Calculations on LiYRhP (F-43m) with PET-MAD-S 1.6 (machine-learned potential) yield a volume of the unit cell (16 atoms) of 254.6 Å³.
Calculations on TaNbInC (P-3m1) with MS-PBEl yield a unit cell volume of 124.7 Å³ and a number of atoms in the cell of 8.
With SCAN+rVV10, we obtain for Fe8SbAs2P (Imm2) (remark: doubtful) a volume of the unit cell of 336.0 Å³ and a number of formula units Z of 2.
With r2SCAN+rVV10, we obtain for GeSeS (I2_12_12_1) a conventional cell volume (Z = 4) of 302.3 Å³.
Calculations on LaVO3 (lanthanum vanadium trioxide) (C2/m) with MACE-MPA-0 (machine-learned potential) yield a unit cell volume of 250.9 Å³ and a number of formula units Z of 4.
With MACE-MPA-0+D3(BJ) (machine-learned potential), we obtain for CdZn5O6 (Cm) a unit-cell volume (24 atoms) of 307.2 Å³.
Calculations on Mn4TiVO8 (P1) with PBE+U yield a unit cell volume (Z = 2) of 336.8 Å³.
With r2SCAN meta-GGA, we obtain for YSc2Cu9 (R-3m) a conventional cell volume (hexagonal axes, Z = 3) of 525.6 Å³.
With DFT (PBEsol), we obtain for HfNb2Ru3N6 (P312) a cell volume V of 122.4 Å³, a number of formula units Z of 1 and a volume per atom of 10.20 Å³.
With r2SCAN meta-GGA, we obtain for BaSr2Zn9 (R-3m) a unit cell volume (hexagonal axes, Z = 3) of 754.6 Å³ and a volume per atom of 20.96 Å³.
With DFT (PBEsol), we obtain for TaMoPt2 (Pmm2) a unit cell volume of 61.54 Å³, a number of atoms in the cell of 4 and a volume per atom of 15.39 Å³.
Calculations on Sr(OH)2 (Pnma) with revPBE+D3 yield a unit cell volume (20 atoms) of 233.0 Å³.